* Fe<sub>2</sub>O(SO<sub>4</sub>)<sub>2</sub>·8H<sub>2</sub>O in P-1: derived from the RPA on the spins' coupling (on r2SCAN+U's orbitals) lead of the best antiparallel order over parallel spins by the RPA 196 meV per magnetic atom